Within r2SCAN meta-GGA, AgAsS (Pnma) is found to have a unit cell volume of 281.0 Å³, a number of atoms in the cell of 12 and a volume per atom of 23.42 Å³.
Na₂RuNbO₆ (R3̄) was studied in r2SCAN meta-GGA, where its unit cell volume (hexagonal axes) equals 750.0 Å³, its number of atoms in the cell equals 60 and its volume per atom equals 12.50 Å³.